First-principles data

Task: estimate the r2SCAN meta-GGA result for TaNi7 (space group P-6m2).
Answer: modulus of rigidity 84.4 GPa, Young's modulus of elasticity 226 GPa, Poisson ratio (ν) 0.34, mass density 10.9 g/cm^3, B 228 GPa and universal anisotropy index A^U 0.26

Q: What does r2SCAN+rVV10 give for Sc$_{4}$Fr$_{2}$O$_{7}$ (space group P2$_{1}$/c)?
A: The modulus of rigidity is 30 GPa and the Young's modulus of elasticity is 80 GPa.